First-principles data

When Pd<sub>3</sub>Zn<sub>2</sub>In [P4/mmm] is calculated with DFT (PBEsol), the cell volume V is 89.15 Å³, the number of atoms in the cell is 6 and the volume per atom is 14.86 Å³. We ran SevenNet-l3i5 (machine-learned potential) on C15 ScAl<sub>2</sub> and found that its cell volume V is 436.2 Å³ and its number of atoms in the cell is 24. When SnSiO<sub>4</sub> [P2] is calculated with DFT (PBE), the cell volume V is 279.0 Å³ and the number of atoms in the cell is 18. We ran DFT (PBEsol) on Sn8Bi2AsP3 [Pm] and found that its cell volume V is 355.5 Å³ and its number of formula units Z is 1.